Simulation summary

[r²SCAN+SOC] C16H11BrO in No. 7: valence-band spin splitting = 0.00 meV, spin splitting of the conduction band = 0.00 meV
[r2SCAN] RuU2C2 in No. 139: modulus of the U atomic spin moment with SO coupling = 0.76 μ_B
[r2SCAN] BiNbLu2O8 in No. 5 (remark: without LO-TO splitting): ω_max(Γ) = 778 cm-1
[r2SCAN] Nb3C2 in Fddd: bare plasma frequency ω_pl = 2.72 eV, rms band velocity at the Fermi level = 2.54 ×10⁵ m/s, bulk resistivity × electron mean free path = 18.6 ×10⁻¹⁶ Ω m², lowest plasma frequency ω_p = 2.17 eV, maximum Drude plasma frequency = 3.20 eV, product of bulk resistivity and mean free path (ρ_0λ) along the optimal axis = 13.7 ×10⁻¹⁶ Ω m²
[PBEsol] Ni2Pt3Co2 in No. 160, Au(Pt) center (next to 3 Ni and 9 Pt), 16.7% Au doping: average DOS within approximately ±0.4 eV of the Fermi level = 1.237 states/eV per atom, DOS spin polarization near E_F = -58.08 %, net spin magnetisation per cell = 11.35 μ_B, maximum local spin moment = 1.890 μ_B
[r2SCAN] Sn12Co4La in No. 204: Co quadrupolar coupling constant C_Q (absolute value) = 53.6 MHz, Co NQR frequency ν_NQR (highest line) = 11.3 MHz, electric field gradient V_zz at Sn = -20.7 ×10²¹ V/m², η of the EFG at Sn = 0.58
[r2SCAN] YAgAu2Zn2 in P-3m1: bare Drude plasma energy = 5.88 eV, smallest principal Drude plasma energy ħω_p = 5.16 eV, ħω of the lowest plasmon = 11.63 eV, plasmonic figure of merit −ε′/ε″ at 633 nm = 0.53, solar absorptance α_s (opaque) = 29 %, VLT (10 nm film) = 29 %
[r2SCAN] Sn6NiLu2 in No. 65: density of states at the Fermi energy = 0.31 per eV per atom
[TASK] Ti3NbSb2P2 in No. 156, uniaxial strain ∥ [0001]: +1.5%: average DOS within approximately ±0.2 eV of the Fermi level = 0.396 states/eV per atom
[N12] cadmium silicon diphosphide chalcopyrite, uniaxial strain ∥ [100]: +1% (remark: without LO-TO splitting): ω_max(Γ) = 487 cm-1
[HSE06] C13H19N3S2 in No. 2: calculated band gap = 2.6 eV
[HISS] Ni4AuFe2 in No. 44: magnetic moment per atom = 1.4 Bohr magnetons per atom